{"compound": "rhombohedral Al₃CrO₈Zn₂", "space_group": "R3̄m", "system": "for T = 600 K", "method": "r2SCAN+U", "κ_L,a [W m⁻¹ K⁻¹]": 13, "κ_L along b [W m⁻¹ K⁻¹]": 13, "c-axis lattice thermal conductivity [W m⁻¹ K⁻¹]": 14}
{"compound": "γ-eucryptite (AlLiO₄Si)", "system": "for T = 300 K", "method": "r2SCAN meta-GGA", "phononic part of the thermal conductivity [W m⁻¹ K⁻¹]": 7.8, "κ_L (isotopically pure) [W m⁻¹ K⁻¹]": 7.9, "phonon thermal conductivity for a grain size of 100 nm [W m⁻¹ K⁻¹]": 5.0, "lattice contribution to the thermal diffusivity [mm²/s]": 3.4, "volumetric heat capacity at constant volume [MJ/(m³ K)]": 2.28, "heat-capacity-weighted anharmonic linewidth-to-frequency ratio in percent": 1.5}